Calculated properties

With PBEsol, we obtain for hexagonal MoNi<sub>5</sub> (P-62m) (at 15 GPa) a theoretical VBM–CBM gap of 0.00 eV.
Calculations on amorphous Al58Sr22Hf20 oxide with r²SCAN+rVV10 (remark: a learned potential made the glass) yield an electronic dielectric constant ε<sub>el</sub> of 3.08 and a zero-frequency dielectric constant of 11.6.
With r²SCAN+rVV10 shifted to the HSE06 gap, we obtain for trigonal Rb<sub>3</sub>N<sub>2</sub>F<sub>9</sub> (P321) a refractive index for 589 nm light polarised normal to the c axis of 1.41 and a refractive index for 589 nm light polarised parallel to the c-axis of 1.35.
Calculations on orthorhombic Zn<sub>3</sub>Ti<sub>2</sub>O<sub>7</sub> (Cmc2<sub>1</sub>) with r2SCAN yield a conduction-band Fröhlich electron–phonon coupling constant of 3.54, an E<sub>b</sub> (electron polaron) of 278 meV and an effective longitudinal optical phonon frequency of 76 meV.